First-principles data

Compound  Space group  Method  Result
orthorhombic RuSi  Immm, No. 71  DFT (r2SCAN)  mean Bader charge (Ru) -0.64 e; mean Bader charge (Si) 0.64 e
monoclinic BiAcTl2S4  P2/m, No. 10  r2SCAN+rVV10  mean Bader charge (Tl) 0.60 e; mean Bader charge (Bi) 1.35 e; mean Bader charge (Ac) 2.04 e; mean Bader charge (S) -1.15 e